At the r2SCAN+rVV10 level, RbBrF (#139) shows a unit cell volume (12 atoms) of 310.2 Å³. At the GGA-PBEsol level, Hf3ZrGeSi (C2) shows a unit cell volume of 223.7 Å³ and a number of formula units Z of 2. According to r²SCAN, BiRu2O6 (#162) has a unit cell volume (9 atoms) of 115.2 Å³. According to r²SCAN, KTa3O5F6 (R32) has a unit cell volume (hexagonal axes) of 778.9 Å³ and a number of formula units Z of 3. At the r²SCAN level, antiperovskite Ca3NBi shows a unit cell volume of 117.3 Å³ and a number of formula units Z of 1. At the optB86b-vdW level, V2MoSi2 (P4/mbm) shows a unit cell volume of 134.8 Å³, a number of formula units Z of 2 and a volume per atom of 13.48 Å³. According to rev-vdW-DF2, AgTaCl6 (R-3) has a unit cell volume (hexagonal axes) of 581.2 Å³, a number of formula units Z of 3 and a volume per atom of 24.22 Å³. At the MACE-MPA-0 (machine-learned potential) level, HfSiO4 (#4) shows a unit cell volume of 490.9 Å³ and a number of formula units Z of 4. At the GGA-PBE level, Ge5HfN8 (#6) shows a unit cell volume of 190.2 Å³, a number of formula units Z of 1 and a volume per atom of 13.59 Å³. At the r2SCAN+rVV10 level, Mn6P2Se3 (#160) shows a unit cell volume (hexagonal axes) of 655.4 Å³, a number of atoms in the cell of 33 and a volume per atom of 19.86 Å³. According to r2SCAN+U, Cu3ScGa2O6 (#12) has a unit cell volume (Z = 2) of 276.5 Å³. According to PET-OMat-S (machine-learned potential), NiAu2AgIn (#156) has a unit cell volume (5 atoms) of 94.43 Å³. At the GGA-PBEsol level, PtAl (#166) shows a unit cell volume (hexagonal axes) of 88.04 Å³ and a number of atoms in the cell of 6. According to r²SCAN, Y4Pt3Ga (#6) has a unit cell volume of 180.2 Å³ and a number of formula units Z of 1. According to r²SCAN, V4W4Cr (I4/mmm) has a unit cell volume of 255.1 Å³ and a number of formula units Z of 2. At the r²SCAN level, InNbWN4 (#44) shows a unit cell volume of 1045 Å³, a number of formula units Z of 12 and a volume per atom of 12.44 Å³.